Computed values

Mo3O5(OH) (P21/c); r2SCAN; formation energy: -1.85 eV per atom
ScCm2TaO7 (Imma); r2SCAN; mean Bader basin volume (Sc): 8.5 Å³; mean Bader basin volume (Cm): 17.0 Å³; mean Bader basin volume (Ta): 8.9 Å³; mean Bader basin volume (O): 13.5 Å³
La₂NiPt₃Ga₄ (P4̄m2); r2SCAN; quadrupole coupling size (Ni): 8.63 MHz; highest NQR line (Ni): 4.32 MHz
PtIn₆Ga₂O₈ (Fm3̄m), p-type conduction; r²SCAN + SOC (remark: The undoped crystal's own electrons and holes change the coefficient by 10 μV/K or more up to 10¹⁸ per cm³ at 600 K and up to 10¹⁹ at 900 K, and the second set's often at heavier doping and lower temperature too. Those values, of which some even have their sign reversed, hang on the gap, and on giving electrons and holes the same relaxation time. r2SCAN usually makes a gap too narrow. HSE06 gives these bands a gap of 1.47 eV; The holes are so heavy that they may hop rather than move in bands, which the calculation assumes); Seebeck coefficient at 300 K (doping 1e+18 per cm³): 786 μV/K; Seebeck coefficient at 300 K (doping 1e+19 per cm³): 587 μV/K; Seebeck coefficient at 300 K (doping 1e+20 per cm³): 389 μV/K; Seebeck coefficient at 300 K (doping 1e+21 per cm³): 189 μV/K
Na2YBiS4 (P2/m); r²SCAN shifted to the HSE06 gap + SOC; calculated onset above band gap: 0.19 eV; onset of direct absorption at 10 per μm: 2.81 eV; direct absorption at 589 nm: 0.00 per μm; efficiency of an ideal solar cell 0.5 μm thick by direct absorption: 12.9 %
CsTl₂MnCl₅ (I4/mcm); r²SCAN+U+rVV10; electrons per atom (filled shells, Cs 5p): 6.0; band centre from the valence band top (filled shells, Cs 5p): -6.58 eV; electrons per atom (filled shells, Tl 6s): 1.9; band centre from the valence band top (filled shells, Tl 6s): -3.13 eV; electrons per atom (filled shells, Tl 6p): 0.8; electrons per atom (filled shells, Mn 3d): 5.2
P6₃mc BeO(101̄0) on top of R3̄m RbTmS₂(101̄4); r²SCAN+rVV10; work of separation: 1.10 J/m²; shortest distance across: 2.27 Å; interface dipole: 0.946 eV
Co₆Pt₂Ni (C2/m); PBEsol; formation energy: -0.04 eV per atom
Co₃Cr₃Sb₂O₁₆ (P1); r²SCAN+U; mean Bader basin volume (Co): 7.1 Å³; mean Bader basin volume (Cr): 6.9 Å³; mean Bader basin volume (Sb): 9.2 Å³; mean Bader basin volume (O): 12.3 Å³
YBS₃O₁₂ (C2/c), point defect Oᵢ, growth conditions giving the lowest defect formation energy; r²SCAN with HSE06 band edges; formation energy with Fermi level at valence band top (charge +2): 2.12 eV; formation energy with Fermi level at valence band top (charge +1): 2.31 eV; formation energy with Fermi level at valence band top (charge 0): 3.89 eV; formation energy with Fermi level at valence band top (charge -1): 7.37 eV; formation energy with Fermi level at valence band top (charge -2): 11.34 eV
CaPdAuGe₂ (I4̄m2); r2SCAN; electrons per atom (filled shells, Pd 4d): 9.4; band centre from the Fermi level (filled shells, Pd 4d): -3.25 eV; electrons per atom (filled shells, Au 5d): 9.6; band centre from the Fermi level (filled shells, Au 5d): -5.34 eV; electrons per atom (filled shells, Ge 4s): 1.5; band centre from the Fermi level (filled shells, Ge 4s): -9.02 eV
PrBi (P4/mmm); r²SCAN+rVV10; volume: 30.9 Å³ per atom
BaV₁₀O₁₅ (Cmce); r²SCAN+U; gap slope with pressure: -2.4 meV/GPa; calculated gap slope with log volume: 0.42 eV; calculated least direct gap slope with log volume: 0.21 eV; log moment slope with log volume: 0.34; hydrostatic bulk modulus: 175 GPa
Th₂CCl₃ (C2/m); r²SCAN+rVV10; nearest neighbours (Th–C): 2.36 Å; nearest neighbours (Th–Cl): 2.86 Å
Sr9CaSi6 (I4/m); r2SCAN; states at the Fermi level: 0.21 per eV per atom
CoPtSi₄ (P4/mmm); r2SCAN; states at the Fermi level: 0.20 per eV per atom